First-principles data

molybdenum tungsten oxide MoWO6 (space group P4/n) / r²SCAN+rVV10 / cell volume: 212.6 Å³ / number of atoms in the cell: 16
cadmium mercury zinc telluride CdHgZnTe3 (space group Imm2) / Stillinger-Weber (force field) / unit cell volume: 382.8 Å³ / number of formula units Z: 2
Na2BiAsSnS6 (space group P3) / SevenNet-l3i5 (machine-learned potential) / unit cell volume (11 atoms): 269.6 Å³
Ti2V2Si3Sn (space group Pm) / PET-OMat-S (machine-learned potential) / volume of the conventional unit cell: 123.9 Å³ / number of formula units Z: 1
yttrium titanium oxide YTiO3 (space group P2_1) / r²SCAN+U / cell volume: 259.4 Å³ / number of formula units Z: 4
Co2BiSbO6 (space group R-3) / PET-OMat-S (machine-learned potential) / volume of the unit cell (hexagonal axes): 407.9 Å³ / number of atoms in the cell: 30
Zr-Ta-Ga compound ZrTa3Ga2 (space group Fmm2) / HISS / cell volume V (Z = 4): 416.7 Å³
lanthanum aluminum boride LaAl2B (space group P6_222) / PET-OMAD-S (machine-learned potential) / conventional cell volume: 218.1 Å³ / number of atoms in the cell: 12
calcium gold zinc germanide CaAuZn2Ge (space group I4mm) / vdW-DF-C09 / unit cell volume (Z = 2): 189.3 Å³
calcium magnesium arsenide CaMg2As2 (space group P-3m1) / PET-OMat-S (machine-learned potential) / cell volume V: 118.8 Å³ / number of formula units Z: 1
CuAlHfTiO6 (space group R3) / DFT (r2SCAN) / unit-cell volume (hexagonal axes, 30 atoms): 307.9 Å³ / volume per atom: 10.26 Å³
thortveitite-type indium germanate / PET-OMat-S (machine-learned potential) / unit-cell volume: 296.7 Å³ / number of atoms in the cell: 22
Sc4Se3STe2 (space group C2) / DFT (PBEsol) / unit cell volume: 507.6 Å³ / number of atoms in the cell: 20
Hf2TaZr3GaBi2 (space group Amm2) / DFT (r2SCAN) / cell volume V (Z = 2): 392.9 Å³
AgNiSnO4 (space group Imma) / PBE+U / unit cell volume: 361.8 Å³ / number of formula units Z: 4
PbSi4Ge5 (space group I-4m2) / DFT (PBE) / conventional cell volume (Z = 2): 477.4 Å³